formula & symmetry & case & theory & remark & result \\
\hline
La₃LuS₄TeSe & P1, #1 & - & HSE06 & - & volume 32.8 Å3/atom \\
WTi2S6 & P-31m & - & HSE06 & - & maximum atom-resolved spin moment 1.378 Bohr magnetons \\
post-perovskite MgGeO₃ & Cmcm, #63 & Cl-for-O substitution, 8f site at (0, 0.37, 0.56), most favorable growth conditions for the defect & r²SCAN with HSE06 band edges & further charges may be stable & defect formation energy at mid-gap 2.04 eV \\
Ba₃Pd₂Ag₄ & C2/m, #12 & - & r2SCAN & - & real relative permittivity (n² − k²) at 633 nm -0.62; dielectric loss factor ε″ at 633 nm wavelength 12 \\
VCrFe2 & Cmm2 & - & r2SCAN & - & V 3d partial density of states at the Fermi level per eV per V atom 0.69; Cr 3d partial density of states at the Fermi level per eV per Cr atom 0.85; Fe 3d partial density of states at the Fermi level per eV per Fe atom 0.47 \\
Y₃SiS₂ & P3̄m1, #164 & - & r2SCAN & - & DOS at the Fermi level 0.29 per eV per atom \\
BaSrInWO₆ & C2/c, #15 & - & r²SCAN+U & - & 46 component of the elastic stiffness tensor in Voigt notation 0.5 GPa \\
KVO2(SO4)·3H2O & P21 & (001) surface, ending in OH over O & r2SCAN & - & offset of occupied surface levels above the VB edge 0.35 eV; mean of the two principal surface stresses (tension positive) 0.4 N/m \\
Pb₂ZrTiO₆ & Pm, #6 & - & r2SCAN & - & mh* (∥ b) 0.40 mₑ; hole eff. mass (c direction) 0.68 mₑ; effective mass of holes normal to the (100) plane 1.1 mₑ \\
Cu2ZnSiS4 & Pc & at 300 K & r2SCAN & - & lattice component of thermal conductivity (κl) 6.1 W/mK; κ_lat without phonon-isotope scattering 6.2 W/mK; polycrystalline lattice thermal conductivity (100 nm grain size) 2.4 W/mK; phonon thermal diffusivity 3.0 mm²/s; volumetric heat capacity at constant volume 2.02 MJ/(m³ K); specific-heat-weighted anharmonic phonon linewidth in percent of frequency 2.6 \\
Ba₃NiO₄ & R3̄c, #167 & Lu-for-Ba substitution, 1 of 12 replaced & HSE06 & - & substitution energy -1.16 eV \\
Ba3Al4O9 & P-1 & Mg on Al's site, site 2i at 0.41 0.18 0.81 & HSE06 & further charges may be stable & (+/0) defect level above the top of the valence band 0.56 eV; (+/0) defect level below the bottom of the conduction band 4.86 eV; (0/−) defect level above the top of the valence band 0.75 eV; (0/−) defect level below the bottom of the conduction band 4.67 eV \\
Ag₂PbCdCl₆ & R3, #146 & - & G0W0+BSE & - & EB of the lowest-lying direct exciton 0.815 eV; photon energy of the first optically allowed exciton resonance 4.064 eV; index of refraction n at a wavelength of 589 nm accounting for electron-hole attraction 2.033 \\
CuIn3Sb2Te2 & P-4m2 & at 300 K & r²SCAN+rVV10 & - & median mean free path of heat-carrying phonons 110 nm; median velocity of the phonons responsible for heat conduction 1.8 km s⁻¹; median phonon lifetime (heat-carrying modes) 64 ps \\
CrCo2Pt9 & P4/mmm & - & r2SCAN & - & log-log slope of magnetic moment versus volume 0.70; hydrostatic bulk modulus 239 GPa \\
BaSb₂Se₄ & P2₁/c, #14 & Co-for-Sb substitution, 4e position (0.4, 0.03, 0.59), grown under conditions most conducive to this defect & r²SCAN+rVV10 with HSE06 band edges & - & defect formation energy at mid-gap 0.31 eV \\
CsAlBr₄ & Pnma, #62 & electrons as charge carriers & r²SCAN+SOC & - & S at carrier concentration 1e+18 cm⁻³ and T = 600 K -466 μV K⁻¹; S at carrier concentration 1e+19 cm⁻³ and T = 600 K -272 μV K⁻¹; S at carrier concentration 1e+20 cm⁻³ and T = 600 K -108 μV K⁻¹ \\
fcc Au(111)/cubic Li₂Se(111) interface & - & - & r²SCAN+rVV10 & - & shortest film–substrate distance 2.63 Å; interface dipole barrier 1.61 eV \\
D03 Fe3Ga & Fm-3m & - & r2SCAN & has imaginary modes & most negative phonon frequency -50 cm⁻¹; max. phonon frequency 293 cm⁻¹ \\
Ca₂NiAuIn₄ & Amm2, #38 & - & r2SCAN & - & volume 22.5 Å3/atom \\
VAl₂W₃ & P4/mmm, #123 & - & HSE06 & without LO-TO splitting & highest Γ-point phonon frequency 360 cm⁻¹ \\
GeAs2Se4 & R-3m & - & r²SCAN+rVV10 & - & Δa/a (%) per 1% ΔV/V 0.15; percent change in lattice parameter c per 1% change in volume 0.70 \\
Hf7SnO16 & P1 & - & r2SCAN & - & shear modulus 92 GPa; Young's modulus 239 GPa \\
Cs₂Hg₃Se₄ & Ibam, #72 & - & r²SCAN+rVV10 shifted to the HSE06 gap & - & theoretical absorption onset relative to the band gap 0.18 eV; E_onset (direct absorption, α = 10/μm) 3.18 eV; direct absorption coefficient at 589 nm 0.00 per μm; theoretical maximum power conversion efficiency of a 0.5 μm thick solar cell from direct absorption 13.7 % \\
Y₃Mg₂RhIr₂Zn & Amm2, #38 & - & r2SCAN & - & wavelength at the reflectance minimum 400 nm; R at the reflectance dip 54 % \\
ScFeRh4Ga2 & P4/mmm & - & r2SCAN & - & electric field gradient Vzz at Rh 1.80 ×10²¹ V/m²; Rh-site field-gradient asymmetry parameter 0.39 \\
NiPd₄Au₆ & C2/m, #12 & double counting: fixed, bands: r2scan, kelvin: 600 & r²SCAN+DMFT at 600 K with a fixed double counting, paramagnetic & - & DMFT gap in the paramagnetic phase 0.0 eV; largest dynamically screened local magnetic moment along a single axis in the paramagnetic phase (DMFT) 0.70 Bohr magnetons; maximum DMFT instantaneous local moment √⟨m_z²⟩ 1.02 Bohr magnetons \\
BaCaLa2Ni & P4/mmm & - & r2SCAN & - & Im ε_inter at ħω = 3 eV 7.6; Im ε_inter at ħω = 5 eV 2.4 \\
Sc₃SbTe₂ & C2/c, #15 & - & r²SCAN+rVV10 & - & bulk modulus K 69 GPa \\
Y₅Sn & Cmmm, #65 & - & r2SCAN & - & shear modulus 28.4 GPa; Young's modulus 70.5 GPa; Poisson ratio (ν) 0.24; theoretical density 5.14 g/cc; hydrostatic bulk modulus 45.1 GPa; universal anisotropic index 0.55 \\
Li₇Nb₁₂S₂₄ & P1̄, #2 & - & r2SCAN & - & volume 17.8 Å3/atom \\
Ni₄Rh₅ & I4/mmm, #139 & - & r2SCAN & - & unscreened Drude plasma energy 5.52 eV; minimum unscreened plasma energy over polarizations 5.25 eV; lowest plasmon energy 8.74 eV; −ε′/ε″ (633 nm) 0.80; solar absorptance of an opaque sample 23 %; visible light transmission (VLT) through a 10 nm film 14 % \\